DFT results

## Sr₈Al (I4/mmm, no. 139)
r2SCAN results
3p-projected electron count per Al site in the occupied bands: 3.6
Al 3p-band center vs. EF (occupied states): -0.79 eV

## Sr2SnS4 (Ama2)
r²SCAN+rVV10 shifted to the HSE06 gap results
photon energy hν at the 1 per micron onset of direct absorption: 3.64 eV
calculated blueshift of the absorption onset from the bandgap: 0.03 eV
photon energy hν at the 10 per micron onset of direct absorption: 3.89 eV
α_direct at λ = 589 nm: 0.00 per μm
theoretical maximum power conversion efficiency of a 0.5 μm thick solar cell from direct absorption: 0.7 %

## BaSrFe₄O₇ (Cc, no. 9)
the RPA on the spins' coupling (on r²SCAN+U's orbitals) results
FM stabilisation energy in the random-phase approximation (RPA): -124 meV per magnetic atom

## Ba₆MgAu₃ (P2₁/m, no. 11)
r2SCAN results
mean atoms-in-molecules (AIM) basin volume for Ba: 41.9 Å^3
mean atoms-in-molecules (AIM) basin volume for Mg: 54.5 Å^3
mean atoms-in-molecules (AIM) basin volume for Au: 46.3 Å^3

## orthorhombic scandium tungstate
r²SCAN with independent particles and HSE06's gap, at long wavelengths results
Δn(ω→0) in the IPA: 0.009
n(0) (IPA): 1.78

## Y₆Al₂N(111) surface (Fm3̄m, no. 225), 11.0 Å thick
PET-MAD-S 1.6 (machine-learned potential) results
surface formation energy: 1.11 J m-2

## BeGeN₂(320) surface (Pna2₁, no. 33)
r2SCAN results
remark: may be polar
surface formation energy: 2.36 J m-2

## RbLiCdSe₂ (I4̄m2, no. 119)
vdW-DF-C09 results
cell volume per atom: 26.0 A^3/atom

## W(110) on ZnO(11−20) (wurtzite structure)
r²SCAN+rVV10 results
remark: this method failed a lab check: a work of adhesion's change between two substrates
W_sep: 2.48 J m-2
effective work of adhesion min(W_sep, 2γ_metal): 2.48 J m-2
contact angle (CA): 112 degrees

## aluminum antimonide(110) surface (F4̄3m, no. 216)
r²SCAN+rVV10 results
surface formation energy: 0.77 J m-2

## monoclinic samarium oxymolybdate
r2SCAN results
single-crystal elastic constant C46: 9.7 GPa

## CaSc₅Se₆ (C2/m, no. 12)
r2SCAN results
T_vis of a 10 nm film: 85 %
hyperbolic spectral bandwidth Δ(ħω): 0.00 eV
average interband ε₂ between 800 and 2500 nm: 10

## Cd(0001) on Al2O3(0001) (corundum structure)
r²SCAN+rVV10 with HSE06 band edges results
Schottky barrier Φn: 4.72 eV

## Tl₂Hg₂PaI₆ (C2/m, no. 12)
r²SCAN+rVV10 results
E_above_hull: 103 meV/atom
atomisation energy per atom: 2.69 eV/atom
ρ: 6.35 g/cc
spin-orbit-corrected formation energy per atom: -0.658 eV/atom

## InAl4As4Sb (R3m)
PBEsol results
effective mass of electrons: 0.07 m_0

## ordered Ga₀.₅Al₀.₅N (P4/nmm, no. 129), under 5 GPa
SCAN0 results
calculated direct band gap: 4.950 eV